Calculations on Gd6CoCl10 [P-1] with r2SCAN+rVV10 yield an average Bader charge of Gd of 1.68 e, an average Bader charge of Co of -2.37 e and an average Bader charge of Cl of -0.77 e.
With r²SCAN, we obtain for RbNb2PS10 [Pc] an average Bader charge of Rb of 0.88 e, an average Bader charge of Nb of 1.72 e, an average Bader charge of P of 1.71 e and an average Bader charge of S of -0.60 e.
Calculations on CsCuHgSe2 [Cmme] with r2SCAN+rVV10 yield an average Bader charge of Cs of 0.80 e, an average Bader charge of Cu of 0.28 e, an average Bader charge of Hg of 0.36 e and an average Bader charge of Se of -0.72 e.
Calculations on MnPtAl [P63/mmc] with r²SCAN yield an average Bader charge of Mn of 0.76 e, an average Bader charge of Pt of -2.67 e and an average Bader charge of Al of 1.91 e.
Calculations on Sc7BCl12 [R3] with r²SCAN yield an average Bader charge of Sc of 1.69 e, an average Bader charge of B of -2.52 e and an average Bader charge of Cl of -0.77 e.
With r²SCAN, we obtain for SrYIn2 [P4/mmm] an average Bader charge of Sr of 1.27 e, an average Bader charge of Y of 1.45 e and an average Bader charge of In of -1.36 e.
Calculations on WRh5Ir4 [P1] with r²SCAN yield an average Bader charge of W of 1.22 e, an average Bader charge of Rh of -0.06 e and an average Bader charge of Ir of -0.23 e.
With r²SCAN, we obtain for CeCoCd [Cmcm] an average Bader charge of Ce of 1.09 e, an average Bader charge of Co of -0.85 e and an average Bader charge of Cd of -0.24 e.
Calculations on Ba6PtSb2N [P21/c] with r2SCAN+rVV10 yield an average Bader charge of Ba of 1.21 e, an average Bader charge of Pt of -1.65 e, an average Bader charge of Sb of -1.89 e and an average Bader charge of N of -1.84 e.
Calculations on ScPt2In [P4/mmm] with r²SCAN yield an average Bader charge of Sc of 1.70 e, an average Bader charge of Pt of -1.20 e and an average Bader charge of In of 0.70 e.
With r²SCAN, we obtain for BaPd2SnAs [I4/mmm] an average Bader charge of Ba of 1.30 e, an average Bader charge of Pd of -0.53 e, an average Bader charge of Sn of 0.23 e and an average Bader charge of As of -0.47 e.
With r2SCAN+rVV10, we obtain for AgAsSe2 [P3m1] an average Bader charge of Ag of 0.35 e, an average Bader charge of As of 0.51 e and an average Bader charge of Se of -0.43 e.
Calculations on La10NiSi5 [Fmm2] with r²SCAN yield an average Bader charge of La of 1.02 e, an average Bader charge of Ni of -1.47 e and an average Bader charge of Si of -1.74 e.
Calculations on Li2AgCrCl6 [R3] with r2SCAN+U yield an average Bader charge of Li of 0.92 e, an average Bader charge of Ag of 0.65 e, an average Bader charge of Cr of 1.66 e and an average Bader charge of Cl of -0.69 e.
With r²SCAN, we obtain for BiCoS [P213] an average Bader charge of Bi of 0.57 e, an average Bader charge of Co of 0.26 e and an average Bader charge of S of -0.83 e.
With r²SCAN, we obtain for Ca2YPt7P3 [I-4m2] an average Bader charge of Ca of 1.45 e, an average Bader charge of Y of 1.82 e, an average Bader charge of Pt of -0.62 e and an average Bader charge of P of -0.12 e.